DFT results

compound; space group; method; remark; result
C4H12Cl4FeP; P63mc; r²SCAN+rVV10; -; "unit-cell volume (Z = 2) 585.6 Å³; volume per atom 13.31 Å³"
Ca3AlAs3; Pnma, #62; r2SCAN meta-GGA; -; cell volume (Z = 4) 688.5 Å³
Nd3CuSnSe7; P63; HSE06 hybrid DFT; -; "unit cell volume 615.6 Å³; number of formula units Z 2"
Ca4MnS5; P4/nmm, #129; r2SCAN meta-GGA; -; unit cell volume (Z = 2) 460.8 Å³
HfZrSe4; P2_1/m, #11; PET-OMAD-S (machine-learned potential); -; "conventional cell volume 312.0 Å³; number of atoms in the cell 12"
RbAu3Si; R3m; SG4; -; "conventional cell volume (hexagonal axes) 338.8 Å³; number of formula units Z 3"
WMo2Te4S2; P3m1, #156; r²SCAN+rVV10; -; volume of the conventional unit cell (Z = 1) 211.7 Å³
TaWMoAs3; R3, #146; PET-OMat-S (machine-learned potential); -; "volume of the unit cell (hexagonal axes) 302.8 Å³; number of atoms in the cell 18"
LiPb; R-3m, #166; r2SCAN meta-GGA; -; "cell volume V (hexagonal axes) 141.2 Å³; number of formula units Z 3; volume per atom 23.53 Å³"
NbV3O4; P4mm, #99; HSE06 hybrid DFT; -; "unit cell volume 82.40 Å³; number of formula units Z 1"
anatase-type ZrO2; I41/amd; HSE06 hybrid DFT; -; "unit-cell volume 171.1 Å³; number of atoms in the cell 12"
GaAl3As2PSb; Cm, #8; DFT (PBEsol); -; "cell volume V 377.7 Å³; number of atoms in the cell 16"
gamma-Nb4N3; I4/mmm; DFT-LDA; -; unit cell volume (Z = 2) 160.4 Å³
MnP-type PdGe; Pnma; OFR2; -; "volume of the unit cell 127.0 Å³; number of atoms in the cell 8"
La2Pd2S5; P2_1/m, #11; r²SCAN+rVV10; -; conventional cell volume (Z = 2) 395.5 Å³
Ta3In2S6; R32; r2SCAN meta-GGA; doubtful: this method may have relaxed the cell to another structure than the given one; "cell volume (hexagonal axes) 741.8 Å³; number of atoms in the cell 33"
LaMnSi; P4/nmm, #129; r2SCAN meta-GGA; -; "volume of the conventional unit cell 133.1 Å³; number of atoms in the cell 6"
Ta2FeIr2CoAl2; P-4m2; DFT (PBEsol); -; "cell volume 112.1 Å³; number of formula units Z 1"
MgPtZn4; P6/mmm, #191; r2SCAN meta-GGA; -; "unit-cell volume 87.84 Å³; number of atoms in the cell 6"
FeCo4Pt; F-43m, #216; r2SCAN meta-GGA; -; "cell volume V 287.7 Å³; number of atoms in the cell 24"
Zr5AlSn3; P6_3/mcm, #193; PET-MAD-S 1.6 (machine-learned potential); -; "conventional cell volume 387.6 Å³; number of formula units Z 2"
MgY2Te4; C2/m; MACE-MPA-0 (machine-learned potential); -; "unit cell volume (Z = 2) 459.4 Å³; volume per atom 32.81 Å³"
Na2HfF6; P-62m, #189; r2SCAN meta-GGA; -; cell volume V (Z = 1) 99.78 Å³
ZrFe6Ga6; Immm; PET-OMat-S (machine-learned potential); -; "unit cell volume 360.0 Å³; number of formula units Z 2"